With HSE06 + SOC, we obtain for Ge/Si<sub>0.34375</sub>Ge<sub>0.625</sub>Sn<sub>0.03125</sub>, (110) orientation, at the in-plane lattice constant of Ge a conduction-band edge of Si<sub>0.34375</sub>Ge<sub>0.625</sub>Sn<sub>0.03125</sub> above that of Ge of -0.016 eV, a valence-band edge of Ge above that of Si<sub>0.34375</sub>Ge<sub>0.625</sub>Sn<sub>0.03125</sub> of 0.193 eV, a calculated energy gap of Ge of 0.716 eV and a calculated energy gap of Si<sub>0.34375</sub>Ge<sub>0.625</sub>Sn<sub>0.03125</sub> of 0.893 eV.

Calculations on CsO3 in P21/c with r²SCAN and HSE06 yield a static relative permittivity of 6.